MgLaLuSiO6 (R3) by SevenNet-0 (machine-learned potential) → unit cell volume (hexagonal axes, Z = 3) 330.3 Å³
trigonal BaCaCu2Zn2 (No. 164) by DFT (r2SCAN) → cell volume 138.7 Å³, number of atoms in the cell 6
SnSiGe2 (Pmc21) by PBEsol+SOC → unit-cell volume 198.4 Å³, number of formula units Z 2
SbI3 (P-31m) by r2SCAN+rVV10 → unit-cell volume (8 atoms) 330.2 Å³
PdSn4 (Ccce) by DFT (PBE) → cell volume V 494.8 Å³, number of formula units Z 4, volume per atom 24.74 Å³
tetragonal zirconium monotelluride (No. 129) by DFT (LDA) → unit-cell volume (4 atoms) 93.63 Å³, volume per atom 23.41 Å³
monoclinic GST-225 (No. 8) by DFT (PBEsol) → conventional cell volume (Z = 2) 538.4 Å³
rhombohedral In3Al2PSb4 (No. 160) by optB88-vdW → volume of the unit cell (hexagonal axes, 30 atoms) 966.0 Å³
zincblende titanium monocarbide by DFT (PBEsol) → unit cell volume 102.9 Å³, number of atoms in the cell 8
tetragonal SrSbH (No. 129) by DFT (PBEsol) → unit-cell volume (6 atoms) 149.2 Å³
rhombohedral LiIrPb2O6 (No. 146) by DFT (r2SCAN) → cell volume (hexagonal axes, Z = 3) 377.3 Å³
rhombohedral YOF (R-3m) by hybrid DFT (HSE06) → volume of the conventional unit cell (hexagonal axes, 18 atoms) 235.6 Å³, volume per atom 13.09 Å³
orthorhombic MgAl2GeN4 (No. 31) by DFT (r2SCAN) → unit cell volume 176.6 Å³, number of atoms in the cell 16
HgTlSi5As3 (R3m) by r2SCAN+rVV10 → conventional cell volume (hexagonal axes) 3002 Å³, number of formula units Z 12
LaScGa2 (P4/mmm) by DFT (r2SCAN) → cell volume 89.76 Å³, number of formula units Z 1, volume per atom 22.44 Å³
tetragonal Pt5InAl4 (No. 123) by DFT (r2SCAN) → conventional cell volume 151.2 Å³, number of atoms in the cell 10, volume per atom 15.12 Å³